Calculated properties

formula, space group, expt., method, remark, result
Y₅AgTe₄, "I4/m, no. 87", -, r2SCAN+rVV10, -, E_above_hull 21 meV/atom; energy of cohesion 4.80 eV atom⁻¹; electronic density of states at the Fermi level N(EF) 0.33 per eV per atom; γ_bare 7.7 mJ/(mol K²); ρ_calc 6.19 g/cm³; E_form (SOC) -1.299 eV atom⁻¹
CrMn3Ni12, P4/mmm, -, r2SCAN, -, E_above_hull 8 meV/atom; energy of cohesion 4.46 eV atom⁻¹; electronic density of states at the Fermi level N(EF) 0.58 per eV per atom; γ_bare 21.9 mJ/(mol K²); ρ_calc 8.61 g/cm³
Na₂NiPdH₆, "Fm3̄m, no. 225", -, r2SCAN, -, E_above_hull 1 meV/atom; energy of cohesion 2.75 eV atom⁻¹; electronic density of states at the Fermi level N(EF) 0.13 per eV per atom; γ_bare 3.2 mJ/(mol K²); ρ_calc 4.31 g/cm³
PtPBr₂, "Cm, no. 8", -, r2SCAN+rVV10, -, E_above_hull 41 meV/atom; energy of cohesion 3.61 eV atom⁻¹; electronic density of states at the Fermi level N(EF) 0.28 per eV per atom; γ_bare 2.64 mJ/(mol K²); ρ_calc 6.84 g/cm³; E_form (SOC) -0.441 eV atom⁻¹
Ti₄Bi₂P, "I4/mcm, no. 140", -, r2SCAN, -, E_above_hull 1 meV/atom; energy of cohesion 4.45 eV atom⁻¹; electronic density of states at the Fermi level N(EF) 0.73 per eV per atom; γ_bare 11.97 mJ/(mol K²); ρ_calc 7.98 g/cm³; E_form (SOC) -0.611 eV atom⁻¹
Co₄GeAs₃, "Pm, no. 6", -, r2SCAN, -, E_above_hull 3 meV/atom; energy of cohesion 4.11 eV atom⁻¹; electronic density of states at the Fermi level N(EF) 0.36 per eV per atom; γ_bare 6.72 mJ/(mol K²); ρ_calc 8.51 g/cm³
MgZnGa₆, "P4/mmm, no. 123", -, r2SCAN, -, E_above_hull 113 meV/atom; energy of cohesion 2.48 eV atom⁻¹; electronic density of states at the Fermi level N(EF) 0.31 per eV per atom; γ_bare 5.84 mJ/(mol K²); ρ_calc 6.07 g/cm³
Er₂Mn₃Si₅, "P4/mnc, no. 128", -, r2SCAN, -, E_above_hull 0.0 meV/atom; electronic density of states at the Fermi level N(EF) 0.41 per eV per atom; γ_bare 9.7 mJ/(mol K²); ρ_calc 6.99 g/cm³; net moment of the non-4f electrons 1.7 μB per formula unit
ScAg₂Ga, "F4̄3m, no. 216", -, r2SCAN, -, E_above_hull 75 meV/atom; energy of cohesion 3.43 eV atom⁻¹; electronic density of states at the Fermi level N(EF) 0.43 per eV per atom; γ_bare 4.00 mJ/(mol K²); ρ_calc 7.75 g/cm³
VGaAl2, I4/mmm, -, r2SCAN, -, E_above_hull 2 meV/atom; energy of cohesion 3.98 eV atom⁻¹; electronic density of states at the Fermi level N(EF) 0.13 per eV per atom; γ_bare 1.24 mJ/(mol K²); ρ_calc 5.03 g/cm³
Zr3TaPd12, P4/mmm, -, r2SCAN, -, E_above_hull 71 meV/atom; energy of cohesion 5.32 eV atom⁻¹; electronic density of states at the Fermi level N(EF) 0.54 per eV per atom; γ_bare 20.5 mJ/(mol K²); ρ_calc 11.37 g/cm³; E_form (SOC) -0.685 eV atom⁻¹
YNiZn4, P-6m2, -, r2SCAN, -, E_above_hull 6 meV/atom; energy of cohesion 2.82 eV atom⁻¹; electronic density of states at the Fermi level N(EF) 0.51 per eV per atom; γ_bare 7.26 mJ/(mol K²); ρ_calc 7.19 g/cm³
SrRuGe, "P4/nmm, no. 129", -, r2SCAN+rVV10, -, E_above_hull 2 meV/atom; energy of cohesion 4.75 eV atom⁻¹; electronic density of states at the Fermi level N(EF) 0.24 per eV per atom; γ_bare 1.71 mJ/(mol K²); ρ_calc 6.36 g/cm³
EuFe₂Si₂, "I4/mmm, no. 139", -, r2SCAN, -, E_above_hull 32 meV/atom; energy of cohesion 4.55 eV atom⁻¹; electronic density of states at the Fermi level N(EF) 0.67 per eV per atom; γ_bare 7.85 mJ/(mol K²); ρ_calc 6.51 g/cm³
NiAu₅, "C2/m, no. 12", -, r2SCAN, -, E_above_hull 62 meV/atom; energy of cohesion 3.57 eV atom⁻¹; electronic density of states at the Fermi level N(EF) 0.36 per eV per atom; γ_bare 5.10 mJ/(mol K²); ρ_calc 17.55 g/cm³; E_form (SOC) 0.054 eV atom⁻¹
Zr3Se2, I4/mmm, -, r2SCAN+rVV10, -, E_above_hull 65 meV/atom; energy of cohesion 5.90 eV atom⁻¹; electronic density of states at the Fermi level N(EF) 0.33 per eV per atom; γ_bare 3.90 mJ/(mol K²); ρ_calc 6.62 g/cm³
Sc₂MgCSb, "P4/mmm, no. 123", -, r2SCAN, -, E_above_hull 0.0 meV/atom; energy of cohesion 4.71 eV atom⁻¹; electronic density of states at the Fermi level N(EF) 0.37 per eV per atom; γ_bare 4.35 mJ/(mol K²); ρ_calc 4.57 g/cm³; E_form (SOC) -0.725 eV atom⁻¹
Ta₂Fe₃Sn, "P6₃/mmc, no. 194", -, r2SCAN, -, E_above_hull 49 meV/atom; energy of cohesion 5.55 eV atom⁻¹; electronic density of states at the Fermi level N(EF) 0.71 per eV per atom; γ_bare 10.02 mJ/(mol K²); ρ_calc 12.01 g/cm³; E_form (SOC) -0.029 eV atom⁻¹
Cu₃Au, "Pmmn, no. 59", Cu3Au (phase not stated): formation enthalpy = -27.5 kJ/mol (298 K); Cu3Au (Fm-3m): Sommerfeld coefficient = 2.72 mJ/(mol K²) (disordered), r2SCAN, -, E_above_hull 12 meV/atom; energy of cohesion 3.81 eV atom⁻¹; electronic density of states at the Fermi level N(EF) 0.29 per eV per atom; γ_bare 2.72 mJ/(mol K²); ρ_calc 12.35 g/cm³; E_form (SOC) -0.042 eV atom⁻¹
LiHfPd6, P4/mmm, -, r2SCAN, -, E_above_hull 14 meV/atom; energy of cohesion 4.64 eV atom⁻¹; electronic density of states at the Fermi level N(EF) 0.83 per eV per atom; γ_bare 15.76 mJ/(mol K²); ρ_calc 11.26 g/cm³; E_form (SOC) -0.575 eV atom⁻¹
FeRh₃Pt₁₂, "P4/mmm, no. 123", -, r2SCAN, -, E_above_hull 21 meV/atom; energy of cohesion 5.66 eV atom⁻¹; electronic density of states at the Fermi level N(EF) 1.17 per eV per atom; γ_bare 44.3 mJ/(mol K²); ρ_calc 18.87 g/cm³; spin-orbit-corrected cohesive energy E_coh 5.22 eV atom⁻¹
LaNi₄Ga, "Cmmm, no. 65", -, r2SCAN, -, E_above_hull 0.0 meV/atom; energy of cohesion 4.64 eV atom⁻¹; electronic density of states at the Fermi level N(EF) 0.38 per eV per atom; γ_bare 5.34 mJ/(mol K²); ρ_calc 8.43 g/cm³
Ni₁₅CuAl₄, "P4/mmm, no. 123", -, r2SCAN, -, E_above_hull 16 meV/atom; energy of cohesion 4.73 eV atom⁻¹; electronic density of states at the Fermi level N(EF) 0.61 per eV per atom; γ_bare 28.8 mJ/(mol K²); ρ_calc 8.00 g/cm³
BaSr₃Ga₂, "Pmc2₁, no. 26", -, r2SCAN, -, E_above_hull 61 meV/atom; energy of cohesion 2.47 eV atom⁻¹; electronic density of states at the Fermi level N(EF) 0.55 per eV per atom; γ_bare 7.74 mJ/(mol K²); ρ_calc 3.81 g/cm³
Ta₂CoAl₃, "P6₃/mmc, no. 194", -, r2SCAN, -, E_above_hull 0.0 meV/atom; energy of cohesion 5.67 eV atom⁻¹; electronic density of states at the Fermi level N(EF) 0.45 per eV per atom; γ_bare 6.36 mJ/(mol K²); ρ_calc 9.52 g/cm³; E_form (SOC) -0.440 eV atom⁻¹
BaNi₂N₄, "Cmmm, no. 65", -, r2SCAN, -, E_above_hull 25 meV/atom; energy of cohesion 4.63 eV atom⁻¹; electronic density of states at the Fermi level N(EF) 0.19 per eV per atom; γ_bare 3.22 mJ/(mol K²); ρ_calc 4.95 g/cm³
YbRhIn, "Pnma, no. 62", -, r2SCAN, -, E_above_hull 0.0 meV/atom; energy of cohesion 4.02 eV atom⁻¹; electronic density of states at the Fermi level N(EF) 0.96 per eV per atom; γ_bare 6.78 mJ/(mol K²); ρ_calc 10.3 g/cm³; E_form (SOC) -0.754 eV atom⁻¹
Cu₄Zn₃Al₂, "P3̄m1, no. 164", -, r2SCAN, -, E_above_hull 36 meV/atom; energy of cohesion 3.16 eV atom⁻¹; electronic density of states at the Fermi level N(EF) 0.15 per eV per atom; γ_bare 3.24 mJ/(mol K²); ρ_calc 7.28 g/cm³
BiSc6S4, Cmcm, -, r2SCAN, -, E_above_hull 17 meV/atom; energy of cohesion 5.19 eV atom⁻¹; electronic density of states at the Fermi level N(EF) 0.52 per eV per atom; γ_bare 13.4 mJ/(mol K²); ρ_calc 4.65 g/cm³; E_form (SOC) -1.700 eV atom⁻¹
BaCaRh₂Ge₂, "P4mm, no. 99", -, r2SCAN+rVV10, -, E_above_hull 24 meV/atom; energy of cohesion 4.80 eV atom⁻¹; electronic density of states at the Fermi level N(EF) 0.52 per eV per atom; γ_bare 7.38 mJ/(mol K²); ρ_calc 6.12 g/cm³
HoZnSn₂, "P4/nmm, no. 129", -, r2SCAN, 4f levels left out, E_above_hull 29 meV/atom; electronic density of states at the Fermi level N(EF) 0.38 per eV per atom; γ_bare 3.60 mJ/(mol K²); ρ_calc 8.50 g/cm³; E_form (SOC) -0.470 eV atom⁻¹
Mo₁₁Cr₅, "Pm, no. 6", -, r2SCAN, -, E_above_hull 119 meV/atom; energy of cohesion 4.84 eV atom⁻¹; electronic density of states at the Fermi level N(EF) 0.35 per eV per atom; γ_bare 13.3 mJ/(mol K²); ρ_calc 9.23 g/cm³